NiRh2O6 (P-31m) by r2SCAN+U → magnetisation 0.25 T, spin polarisation at Fermi level -100 %
Sc$_{3}$ZrIn (C2/m, #12) by r2SCAN → magnetisation 0.096 T, spin polarisation at Fermi level 28 %
CrAg$_{3}$Au$_{12}$ (P4/mmm, #123) by r2SCAN → magnetisation 0.19 T, spin polarisation at Fermi level 0.0 %
ScFe4B2 (Cmmm) by r2SCAN → magnetisation 1.31 T, spin polarisation at Fermi level -1 %